Computed values

1. Mo4Pt3Ag in Cmm2: vdW-DF-cx calculated band gap 0.00 eV
2. Y2Be2GeO7 in P-421m: hybrid DFT (HSE06) calculated band gap 6.44 eV
3. Na2NiIrO4 in P2/m: r2SCAN+U calculated band gap 0.22 eV
4. CaMg2Sb2 in P-3m1: hybrid DFT (HSE06) calculated band gap 1.32 eV
5. SrPt3 in R-3m: DFT (r2SCAN) calculated band gap 0.00 eV
6. Sr3TaVO8 in R3m: HISS calculated band gap 6.37 eV
7. Au3Pd in P63/mmc, on the lattice of Au3Cu: DFT (r2SCAN) calculated band gap 0.00 eV
8. Na5Li3Cl8 in R-3m: hybrid DFT (HSE06) calculated band gap 6.85 eV
9. ThSF2 in Pmmn: hybrid DFT (HSE06) calculated band gap 4.11 eV
10. FrCu2Cl3 in Cmcm: hybrid DFT (HSE06) calculated band gap 3.28 eV
11. SiTeS in P21/c: hybrid DFT (HSE06) calculated band gap 2.68 eV
12. CaPb3I2Br6 in C2/m: r2SCAN+rVV10 calculated band gap 2.98 eV
13. RbKP6 in I422: GW (G0W0@r2SCAN) calculated band gap 2.79 eV
14. Na3Y3NpS8 in R-3m: DFT (r2SCAN) calculated band gap 1.53 eV
15. YAlS3 in Pnma: hybrid DFT (HSE06) calculated band gap 3.19 eV
16. Bi2Te3 in R3m: evGW0@r2SCAN calculated band gap 0.72 eV; vs expt.: Bi2Te3 (R-3m): band gap = 0.13 eV (298 K)